Computed values

Na3PO4 in I-42m by r2SCAN+rVV10 => lowest optical phonon frequency at Γ 127 cm-1, maximum zone-center phonon frequency with LO-TO splitting 1084 cm-1
Sr2YSbO6 in Fm-3m by r2SCAN+rVV10 => lowest optical phonon frequency at Γ -173 cm-1, maximum zone-center phonon frequency with LO-TO splitting 829 cm-1
In2Ge3Te3O18 in P321 by r2SCAN meta-GGA => lowest optical phonon frequency at Γ 104 cm-1, maximum zone-center phonon frequency without the nonanalytic correction 751 cm-1
KCu2NbSe4 (potassium copper niobium selenide) in Ama2 by r2SCAN+rVV10 => lowest optical phonon frequency at Γ 35 cm-1, maximum zone-center phonon frequency with LO-TO splitting 338 cm-1
LiRaBr3 (lithium radium bromide) in Pm-3m by r2SCAN+rVV10 => lowest optical phonon frequency at Γ 39 cm-1, maximum zone-center phonon frequency with LO-TO splitting 314 cm-1, mean wavenumber of the polar vibrational modes 41 cm-1
Tl2SeO3 (thallous selenite) in Cm by r2SCAN+rVV10 => lowest optical phonon frequency at Γ 31 cm-1, maximum zone-center phonon frequency with LO-TO splitting 809 cm-1, smallest principal static dielectric constant 15.66
Mo-Tc compound MoTc in Pm-3m by r2SCAN meta-GGA => lowest optical phonon frequency at Γ -75 cm-1, maximum zone-center phonon frequency without the nonanalytic correction -75 cm-1
Pd-Be compound PdBe3 in Pm-3n by r2SCAN meta-GGA => lowest optical phonon frequency at Γ -115 cm-1, maximum zone-center phonon frequency without the nonanalytic correction 689 cm-1
SiAsBr in P21/m by r2SCAN+rVV10 => lowest optical phonon frequency at Γ 34 cm-1, maximum zone-center phonon frequency with LO-TO splitting 543 cm-1
LaCuTe2 (lanthanum copper telluride) in P3m1 by r2SCAN+rVV10 => lowest optical phonon frequency at Γ 67 cm-1, highest vibrational frequency 179 cm-1
NaBiF6 (sodium hexafluorobismuthate) in R-3 by r2SCAN+rVV10 => lowest optical phonon frequency at Γ 99 cm-1, maximum zone-center phonon frequency with LO-TO splitting 603 cm-1
Y2Te5O13 in P-1 by r2SCAN+rVV10 => lowest optical phonon frequency at Γ 54 cm-1, maximum zone-center phonon frequency with LO-TO splitting 845 cm-1, smallest principal static dielectric constant 11.43
Ba7B16O31 in C2 by r2SCAN meta-GGA => lowest optical phonon frequency at Γ 14 cm-1, maximum zone-center phonon frequency with LO-TO splitting 1554 cm-1
RbTlAl2Te4 in I422 by r2SCAN+rVV10 => lowest optical phonon frequency at Γ 18 cm-1, maximum zone-center phonon frequency with LO-TO splitting 342 cm-1, mean wavenumber of the polar vibrational modes 20 cm-1
LaBr4O2(ClO2) in P-1 by r2SCAN+rVV10 => lowest optical phonon frequency at Γ 12 cm-1, maximum zone-center phonon frequency with LO-TO splitting 839 cm-1
Li2B4O7 (LB4) in I41cd by r2SCAN+rVV10 => lowest optical phonon frequency at Γ 107 cm-1, maximum zone-center phonon frequency with LO-TO splitting 1512 cm-1